r2SCAN+rVV10 gives Ba2MgPd3Sb4 (P-4m2, tetragonal) an energy above hull of 15 meV/atom, a cohesive energy of 3.96 eV/atom, a states at Fermi level of 0.34 per eV per atom, an unenhanced Sommerfeld coefficient of 7.9 mJ/(mol K²), a density of 7.33 g/cm³ and a formation energy with spin-orbit coupling of -0.877 eV/atom.
r2SCAN meta-GGA gives Ca8Pd2Zn (Cm, monoclinic) an energy above hull of 73 meV/atom, a cohesive energy of 2.68 eV/atom, a states at Fermi level of 0.74 per eV per atom, an unenhanced Sommerfeld coefficient of 19.1 mJ/(mol K²) and a density of 2.86 g/cm³.
r2SCAN meta-GGA gives Ta4BC (P2/m, monoclinic) an energy above hull of 85 meV/atom, a cohesive energy of 8.18 eV/atom, a states at Fermi level of 0.51 per eV per atom, an unenhanced Sommerfeld coefficient of 7.20 mJ/(mol K²), a density of 14.59 g/cm³ and a formation energy with spin-orbit coupling of -0.585 eV/atom.
r2SCAN meta-GGA predicts that TaCo2Zn (Fm-3m, cubic) has an energy above hull of 0.0 meV/atom, a cohesive energy of 4.94 eV/atom, a states at Fermi level of 0.27 per eV per atom, an unenhanced Sommerfeld coefficient of 2.56 mJ/(mol K²), a density of 11.76 g/cm³ and a formation energy with spin-orbit coupling of -0.218 eV/atom.